Formula; Symmetry; System; Method; Remark; Result; lab value
alpha-cristobalite SiO2; P41212; -; PET-OMAD-S (machine-learned potential); -; min. optical phonon freq. at Γ (imag. as negative) 34.55 cm-1; -
Lu2O2(O2); C2/m; O vacancy defect, site 4i at 0.4 0 0.55; DD-RSH-CAM; -; "transition level ε(−3/−4) measured from the VBM 4.81 eV; transition level ε(−3/−4) measured down from the CBM 2.73 eV"; -
AlGaN (31.25% Al)/GaN heterojunction, (0001) orientation, at the in-plane lattice constant of Mg0.0625Zn0.9375O; -; -; HSE06 with spin–orbit coupling; this method failed a lab check: barrier for holes; VBO (Al0.3125Ga0.6875N relative to GaN) -0.182 eV; -
6H-BaFeO3; P63/mmc; (10-11) surface, ending in Fe over BaO; r2SCAN meta-GGA; -; E_vac − E_F 3.48 eV; -
hexagonal tungsten(VI) oxide; P6/mmm; -; r2SCAN meta-GGA; -; "modulus of rigidity 123 GPa; elastic modulus 304 GPa; negative ratio of transverse to axial strain 0.24; volumetric mass density 6.45 g/cm3; modulus of hydrostatic compression 193 GPa; A^U 1.7"; WO3 (P21/c): density = 7.16 g/cm³, bulk modulus = 27 GPa
Na9Co2O7; Pca2_1; -; HSE06 hybrid DFT; -; calculated min. direct gap 2.93 eV; -
Ba3LaPa2N6; C2/m; -; r2SCAN meta-GGA; -; density of states at the Fermi energy including spin-orbit interaction 0.24 per eV per atom; -
Cs3Bi(AsO4)2; P-3m1; -; r2SCAN shifted to the HSE06 gap with spin–orbit coupling; -; "long-wavelength index of refraction 1.82; optical permittivity ε_opt 3.31; index of refraction n for 589 nm light 1.86; double refraction at long wavelengths 0.005; birefringence Δn at 589 nm 0.004; V_d 28"; -
lead(II) sulfide; Pnma; -; r2SCAN with spin–orbit coupling; The undoped crystal's own electrons and holes change the coefficient by 10 μV/K or more up to 10¹⁸ per cm³ at 900 K, and the second set's often at heavier doping and lower temperature too. Those values hang on the gap, and on giving electrons and holes the same relaxation time. r2SCAN usually makes a gap too narrow. HSE06 gives these bands a gap of 1.31 eV; "intrinsic σ/τ along the a axis at 600 K 0.00016 ×10¹⁸ per Ω m s; intrinsic σ/τ along the a axis at 900 K 0.014 ×10¹⁸ per Ω m s; σ_bb/τ at zero doping and T = 600 K 0.00029 ×10¹⁸ per Ω m s; σ_bb/τ at zero doping and T = 900 K 0.018 ×10¹⁸ per Ω m s; undoped electrical conductivity over relaxation time along the c axis at 600 K 0.00024 ×10¹⁸ per Ω m s; undoped electrical conductivity over relaxation time along the c axis at 900 K 0.014 ×10¹⁸ per Ω m s"; -
SnGe3Si8; P3m1; -; DFT-LDA; doubtful: it includes the strain energy of another functional's geometry; formation energy from the elements 0.06 eV/atom; -
TaW2Fe9; R-3m; -; r2SCAN meta-GGA; -; electronic density of states at the Fermi level N(E_F) 0.83 per eV per atom; -
C16H16NOP; P2_1; -; r2SCAN+rVV10; -; "hole mass along the b-axis 11 m_0; hole effective mass at 8° from the a axis 33 m_0"; -